DFT results

[DFT (PBEsol)] Cu-Co-Ru compound Cu3Co4Ru (space group #8) (remark: another spin order may be lower): net magnetic moment = 6.69 μB/formula unit
[r2SCAN+U] actinium aluminum vanadium oxide Ac3Al2VO9 (space group #164): net moment = 0.00 μB/formula unit
[r2SCAN+rVV10] PbPo (space group #225): magnetic moment per formula unit = 0.00 μB
[r2SCAN meta-GGA] TbCd (space group Pm-3m) (remark: 4f moments left out): total magnetic moment per formula unit = 0.00 μB
[DFT (PBEsol)] Cs2MnCl6 (space group Fm-3m) (remark: other calculations of this phase find no net moment): magnetic moment per formula unit = 3.00 μB
[r2SCAN+U] iron titanium oxide Fe6Ti4O15 (space group #2): net magnetic moment = 16.0 μB per formula unit
[r2SCAN meta-GGA] Mg-Zr-Rh compound MgZrRh2 (space group #123): magnetic moment = 0.00 μB per formula unit
[r2SCAN meta-GGA] Sc-Rh-Zn compound ScRhZn (space group #62): total spin moment = 0.00 μB/formula unit
[r2SCAN meta-GGA] thorium cadmium arsenide Th7Cd2As5 (space group #65): magnetic moment per formula unit = 0.00 μB
[r2SCAN meta-GGA] rubidium silver copper fluoride Rb2AgCuF6 (space group #139): magnetic moment = 0.00 μB per formula unit
[r2SCAN meta-GGA] Cs2AgVTeS3 (space group #9): total spin moment per formula unit = 0.00 μB
[DFT (PBE)] Ni-Cu-Be compound NiCuBe6 (space group #187): total magnetic moment = 0.00 μB per formula unit
[r2SCAN meta-GGA] tin germanide Sn3Ge5 (space group #39): magnetic moment = 0.00 μB/formula unit
[r2SCAN meta-GGA] lanthanum actinium aluminum nitride La2Ac2AlN3 (space group #107): magnetic moment per formula unit = 0.00 μB
[r2SCAN meta-GGA] KLi2ThP2 (space group P-3m1): total magnetic moment per formula unit = 0.00 μB
[r2SCAN meta-GGA] tungsten silicide WSi3 (space group #223): net moment = 0.00 μB/formula unit